{"formula": "monoclinic Bi7FeAl8(BO3)16", "sg": "C2, No. 5", "xc": "r²SCAN", "unit cell volume [Å³]": 2178, "number of atoms in the cell": 160}
{"formula": "rhombohedral cesium hexafluoroiodate(V)", "sg": "R-3m, No. 166", "xc": "SevenNet-0 (machine-learned potential)", "unit cell volume (hexagonal axes) [Å³]": 573.8, "number of atoms in the cell": 24, "volume per atom [Å³]": 23.91}
{"formula": "hexagonal Li6PCl3", "sg": "P-6m2, No. 187", "xc": "r²SCAN", "unit cell volume (Z = 1) [Å³]": 182.2}
{"formula": "Ti3NbAl4", "sg": "Pm", "xc": "HSE", "unit cell volume (8 atoms) [Å³]": 128.7}
{"formula": "hexagonal SiSn", "sg": "P-6m2, No. 187", "xc": "r²SCAN", "unit cell volume [Å³]": 108.4, "number of formula units Z": 2}
{"formula": "cubic molybdenum", "sg": "Im-3m, No. 229", "xc": "DFT-LDA", "unit cell volume (2 atoms) [Å³]": 30.18}
{"formula": "orthorhombic BaRuN3", "sg": "Pmc21, No. 26", "xc": "r²SCAN", "unit cell volume (10 atoms) [Å³]": 182.9}
{"formula": "tetragonal BaAu2InBi", "sg": "I-4m2, No. 119", "xc": "PET-OMat-S (machine-learned potential)", "unit cell volume (10 atoms) [Å³]": 288.0, "volume per atom [Å³]": 28.80}
{"formula": "rhombohedral La2ScAlO6", "sg": "R-3, No. 148", "xc": "GGA-PBEsol", "unit cell volume (hexagonal axes, Z = 3) [Å³]": 357.1}
{"formula": "Ruddlesden-Popper strontium orthostannate", "sg": "I4/mmm, No. 139", "xc": "PET-MAD-S 1.6 (machine-learned potential)", "unit cell volume [Å³]": 208.1, "number of formula units Z": 2, "volume per atom [Å³]": 14.86}
{"formula": "monoclinic cobalt(II) iodate", "sg": "P21, No. 4", "xc": "r2SCAN+U", "unit cell volume [Å³]": 266.8, "number of atoms in the cell": 18}
{"formula": "monoclinic Ba2SnTe5", "sg": "Cm, No. 8", "xc": "r2SCAN+rVV10", "unit cell volume (Z = 2) [Å³]": 608.0}